Calculated properties

Calculations on Cr3Si-type V₃Ni (treated as non-magnetic) with r2SCAN yield a K_0 of 216 GPa.
With r²SCAN+rVV10, we obtain for AgTaS3 (Cmcm) a net spin moment of 0.0 Bohr magnetons per atom.
Calculations on AuAs₄ (P2₁/c, No. 14) with r2SCAN yield a volume of 23 Å3/atom.
Calculations on Ir₃In₃Si₄ (Im3̄m, No. 229) with PBE yield a crystal density of 9.67 g/cm^3, a cohesive energy per atom of 5.10 eV atom⁻¹ and a density of states at the Fermi level of 0.32 per eV per atom.
Calculations on CsCl-type RuAl (under biaxial strain of +2.4% in the (001) plane, other dimensions fixed) with SevenNet-0 (machine-learned potential) yield a frequency of the lowest Γ-point optical mode (negative values denote imaginary frequencies) of 150.9 cm^-1.
Calculations on W₂SSe₃ (Pmn2₁, No. 31) (under biaxial strain of -2.25% in the (001) plane, other dimensions fixed) with PBE+D3(BJ) (remark: doubtful) yield a ⟨ε_∞⟩ of 12.98 and a mean long-wavelength refractive index of 3.603.
Calculations on RaAu2 (P6/mmm) with r²SCAN, from the optical spectrum yield an intraband plasma frequency of 4.19 eV.
With r²SCAN+rVV10, we obtain for CaPb₂I₆ (P3̄1m, No. 162) a volume of 42 Å3/atom.
Calculations on NV⁻ in diamond with back Si at (−1.4, +0.4, +1)% strain with PBE (216 sites) yield an axial zero-field splitting (ZFS) constant D of 2236 MHz, an E of 27.4 MHz and a ¹³C Fermi contact term at C1 of 137 MHz.
Calculations on rock salt RbF (Fm3̄m, No. 225) with HSE06 yield a computed minimum vertical gap between the valence and conduction bands of 7.78 eV. When it is measured, the band gap is 10.3 eV (NaCl structure).
Calculations on ReTc₅Sn₂As₁₂ (Cmc2₁, No. 36) (gap: HSE06, wavelength: 2000, thickness: 500) with r²SCAN+rVV10 with independent particles and HSE06's gap, at long wavelengths yield a static refractive index in the independent-particle approximation of 4.74 and a zero-frequency birefringence at the independent-particle level of 0.031.
Calculations on B₈P₇N (P3m1, No. 156) with PET-OMAD-S (machine-learned potential) yield a longitudinal wave speed c_L in a polycrystal of 11.16 km/s, an isotropic aggregate V_S of 7.058 km/s and a Debye temperature derived from elastic moduli of 1047 K.